Computed values

formula	symmetry	theory	remark	result
GeH2MgO4	P21, no. 4	HSE06+D3	-	conventional cell volume (Z = 2) 123.5 Å³
Ag2CuFr3Sb2	C2/m, no. 12	r2SCAN+SOC	-	conventional cell volume (Z = 2) 614.3 Å³
CsCl-type AlOs	-	rSCAN	-	volume of the conventional unit cell (Z = 1) 26.93 Å³
CaSe	P63/mmc, no. 194	DFT-r2SCAN	-	unit cell volume (Z = 2) 105.9 Å³
CaSn2Zn2	C2/m, no. 12	DFT-r2SCAN	-	volume of the conventional unit cell (Z = 2) 234.7 Å³
In2SSe	P3m1, no. 156	rVV10	-	unit cell volume (8 atoms) 231.1 Å³
RhSnU	P-62m, no. 189	DFT-PBEsol	-	conventional cell volume 181.9 Å³; number of formula units Z 3
O2Sn	I4/m, no. 87	rigid-ion Morse (force field)	-	cell volume (24 atoms) 361.2 Å³
Mo3IrO8	R-3	PET-OMat-S (machine-learned potential)	-	volume of the conventional unit cell (hexagonal axes, Z = 3) 386.6 Å³
WNiOs2	Cmcm	DFT-r2SCAN	-	unit cell volume 216.6 Å³; number of atoms in the cell 16; volume per atom 13.54 Å³
Cu2MnO3	Cmc21, no. 36	DFT-r2SCAN	-	cell volume 275.3 Å³; number of formula units Z 4
Mo3MnIr4	Cmmm	DFT-PBEsol	-	unit cell volume 225.9 Å³; number of atoms in the cell 16
GaLa12Ni6	Im-3, no. 204	DFT-r2SCAN	-	unit cell volume 1048 Å³; number of formula units Z 2
Co4NbTi	Pmma, no. 51	PET-OMat-S (machine-learned potential)	-	cell volume (Z = 2) 149.3 Å³
CdS2Zn	P-4m2, no. 115	PET-OMat-S (machine-learned potential)	-	volume of the conventional unit cell 92.09 Å³; number of atoms in the cell 4; volume per atom 23.02 Å³
Cu3S2Se2Ta	Cmm2, no. 35	DFT-PBEsol	-	conventional cell volume (16 atoms) 337.6 Å³; volume per atom 21.10 Å³
Cd2CuGaTe4	I-4, no. 82	DFT-HSE06	-	volume of the unit cell (Z = 2) 500.0 Å³
NaWO3(OH)·H2O	P21, no. 4	r2SCAN+rVV10	-	unit cell volume 195.8 Å³; number of formula units Z 2
OZn	-	HISS	-	volume of the unit cell 46.82 Å³; number of atoms in the cell 4
LaCoSn	Pnma	DFT-PBE	-	unit cell volume (12 atoms) 268.7 Å³
η-AuSn4	Ccce, no. 68	DFT-PBE	-	unit cell volume (Z = 4) 524.7 Å³
AlCr2Mn3	P4/mmm, no. 123	HSEsol	-	conventional cell volume 64.80 Å³; number of formula units Z 1; volume per atom 10.80 Å³
Mo2Se6W	P3m1, no. 156	GFN1-xTB (tight binding)	doubtful: it relaxed to a cell whose proportions differ from the given one's by over 8%	unit cell volume (Z = 1) 175.3 Å³
BeO2Sr	I-42d, no. 122	DFT-r2SCAN	-	conventional cell volume (16 atoms) 179.8 Å³; volume per atom 11.24 Å³
Be2O5Y2	Cc, no. 9	DFT-r2SCAN	-	unit cell volume (36 atoms) 366.8 Å³
K2O7Sn3	Pnma, no. 62	DFT-r2SCAN	-	cell volume 675.4 Å³; number of formula units Z 4
CF4	C2/c, no. 15	r2SCAN+D3(BJ)	doubtful	unit cell volume (Z = 4) 252.8 Å³; volume per atom 12.64 Å³
AuBiO2	P21/m, no. 11	DFT (LDA)	-	volume of the unit cell (Z = 2) 133.1 Å³
TiP-type HfP	P63/mmc, no. 194	DFT-r2SCAN	-	unit cell volume 143.7 Å³; number of atoms in the cell 8
Ba2PoF2	I4/mmm	r2SCAN+rVV10	-	unit cell volume 272.8 Å³; number of formula units Z 2
Cu2Y	Imma, no. 74	PET-OMat (a learned potential that was trained on PBE), at its own relaxed structure and not DFT's	-	cell volume (Z = 4) 214.6 Å³
alpha-BeO4S	-	SevenNet-l3i5 (machine-learned potential)	-	conventional cell volume 149.3 Å³; number of formula units Z 2